Computed values

When the (11-20) surface plane of intermetallic AuGa [P63/mmc] (3.8 Å film) is calculated with DFT (r2SCAN), the mean density of states in a window of roughly ±0.2 eV centred on EF is 0.369 states/eV per atom. When electrons in the conduction band of AgBO4Zn2 [I-42m] is calculated with HSE06 + spin-orbit coupling, the absolute Seebeck coefficient S(T = 600 K) at doping level N = 1e+18 cm⁻³ is -442 uV/K, the absolute Seebeck coefficient S(T = 600 K) at doping level N = 1e+19 cm⁻³ is -248 uV/K and the absolute Seebeck coefficient S(T = 600 K) at doping level N = 1e+20 cm⁻³ is -90 uV/K. When LaOSb [C2/m] is calculated with DFT (r2SCAN), the closest La–O contact distance is 2.41 Å and the minimum Sb–Sb interatomic distance is 2.89 Å. When Mn2IrO6 [Pnnm] is calculated with hybrid DFT (HSE06), the maximum absolute site-projected moment within Mn spheres is 2.86 Bohr magnetons, the maximum absolute site-projected moment within Ir spheres is 0.54 Bohr magnetons and the maximum absolute site-projected moment within O spheres is 0.17 Bohr magnetons. When intermetallic PbSn3 [P-4m2] is calculated with DFT (r2SCAN), the volume is 37.0 Å^3/atom. When CuAlSeS [I212121] is calculated with r²SCAN+rVV10, the ρ is 4.24 g/cm3, the energy relative to the most stable decomposition products is 8 meV atom⁻¹ and the cohesive energy is 4.26 eV per atom. We ran DFT (r2SCAN) on CaNiUS3 (calcium nickel uranium sulfide) [Cmcm] and found that its computed smallest direct band-gap energy Eg,dir is 0.39 eV and its computed SOC-corrected band gap is 0.29 eV. When sulfur on the selenium site in Ge2Se5Sr2 [P21/c] (site 4e at 0.32 0.51 0.29, in the growth that favours it most) is calculated with r²SCAN+rVV10 with HSE06 band edges (remark: further charges may be stable), the formation energy (EF = Eg/2) is 0.00 eV. We ran r²SCAN+rVV10 on a hexagonal C (0001)/cubic Cs2PbCl6 (111) junction and found that its d_min (film–substrate) is 3.45 Å and its potential step due to the interface dipole is -1.30 eV. We ran GW (G0W0@HSE06) on CrAlF6 (chromium aluminum fluoride) [R-3] and found that its computed band gap is 8.78 eV. We ran r²SCAN+rVV10 on Mg2P2Se6 [R-3] and found that its electric field gradient (EFG) Vzz at selenium nuclei is 47.0 ×10²¹ V/m² and its selenium electric field gradient (EFG) asymmetry parameter is 0.09. We ran DFT (r2SCAN) on NaInS2 (sodium indium sulfide) [R-3m] (at 300 K) and found that its a-axis lattice thermal conductivity of a single 100 nm grain is 2.7 W/m-K, its lattice contribution to the thermal conductivity along b within one grain of size 100 nm is 2.7 W/m-K and its c-axis lattice thermal conductivity of a single 100 nm grain is 1.1 W/m-K. We ran r²SCAN + spin-orbit coupling on electrons in the conduction band of BiCa2OSbSr2 [I4mm] (remark: The undoped crystal's own electrons and holes change the coefficient by 10 μV/K or more up to 10¹⁸ per cm³ at 900 K, and the second set's often at heavier doping and lower temperature too. Those values hang on the gap, and on giving electrons and holes the same relaxation time. r2SCAN usually makes a gap too narrow. HSE06 gives these bands a gap of 0.90 eV) and found that its absolute Seebeck coefficient S(T = 900 K) at doping level N = 1e+18 cm⁻³ is -399 uV/K, its absolute Seebeck coefficient S(T = 900 K) at doping level N = 1e+19 cm⁻³ is -289 uV/K and its absolute Seebeck coefficient S(T = 900 K) at doping level N = 1e+20 cm⁻³ is -128 uV/K. We ran r²SCAN+rVV10 on ordered Ba0.75Ca0.25I2 [Cm] and found that its energy above the convex hull is 51 meV atom⁻¹, its cohesive energy is 3.69 eV per atom, its ρ is 4.45 g/cm3 and its formation enthalpy with spin-orbit coupling is -1.965 eV per atom. When BiZrIrO6 (bismuth zirconium iridium oxide) [P-31c] is calculated with DFT (r2SCAN), the mean-field ordering temperature is 280 K, the Curie-Weiss temperature θCW is 280 K and the bandwidth of the spin-wave dispersion is 105 meV. We ran DFT (r2SCAN) on Na4AgCl5 (sodium silver chloride) [Immm] and found that its electron effective mass me* along the b direction is 0.44 m0, its electron effective mass along [100] is 0.45 m0 and its electron effective mass me* along the c direction is 0.59 m0.